Calculated properties

* cubic GaCuCa2 in Fm-3m: PBEsol unit-cell volume (16 atoms) 359.6 Å³